compound; symmetry; case; experimental value; method; result
ZrSc₄O; C2/m, monoclinic; -; -; r²SCAN; first-stage gravimetric Mg uptake capacity 8.5 %
AlMoIr₂; P4/mmm, tetragonal; -; -; r²SCAN; ρλ figure of merit along the worst transport axis 14.5 ×10⁻¹⁶ Ω m²
Y2ZrIr3; P63/mmc; -; -; r²SCAN; "elastic stiffness constant C11 262 GPa; elastic stiffness constant C12 87.1 GPa; elastic stiffness constant C13 119 GPa; elastic stiffness constant C33 286 GPa; elastic stiffness constant C44 19.6 GPa"
GeSi₃; P2/m, monoclinic; biaxial ε_∥ = -1.5%, (010) plane; -; HISS; "calculated E_g (direct) 0.845 eV; elastic strain energy 6.931 meV/atom; average in-plane stress (tensile positive) -3.700 GPa"
perovskite InCoO₃; Pnma, orthorhombic; -; -; r2SCAN+U; mean atomic volume 9.8 Å3/atom
NdAl3(BO3)4; R32; -; refractive index 1.79 (huntite, in the basal plane), refractive index 1.72 (huntite, along c); r²SCAN; "refractive index for light polarized perpendicular to the c axis 1.793; index of refraction for c-polarized light 1.718"
NbTaAs₄; P2/m, monoclinic; superlattice, 1/1 stacking; -; MACE-MPA-0 (machine-learned potential); bulk modulus 143 GPa
In₂Ir₂Ca; I4/mmm, tetragonal; -; -; HSE; calculated VBM–CBM gap 0.00 eV
InGaAl2P4; I-42m; (100) surface, 13.9 Å film; -; HSE; surface EA 3.87 eV
Ge6MoWCo4; I4/mmm; -; -; PET-OMat-S (machine-learned potential); mean atomic volume 13.5 Å3/atom
Cu₂IrSr; R3m, rhombohedral; -; -; r²SCAN; mean atomic volume 20.5 Å3/atom
perovskite HfSrS₃; -; -; -; r²SCAN; "average atomic basin volume of strontium from Bader analysis 18.6 Å3; average atomic basin volume of hafnium from Bader analysis 12.2 Å3; average atomic basin volume of sulfur from Bader analysis 28.5 Å3"